Simulation summary

[r2SCAN] C1 Hf1 Te1 Zr1 in #186: interband contribution to ε2 at 0.5 eV = 43, interband contribution to ε2 at 0.75 eV = 35, interband contribution to ε2 at 1 eV = 28, interband contribution to ε2 at 1.25 eV = 25, interband contribution to ε2 at 1.5 eV = 21, interband contribution to ε2 at 2 eV = 13